DFT results

With r²SCAN, we obtain for colquiriite-type LiSrAlF6 a strongest infrared line of 576 cm-1, a strongest infrared line's intensity of 689 km/mol, a total infrared intensity of 2608 km/mol and a highest polar longitudinal frequency of 709 cm-1.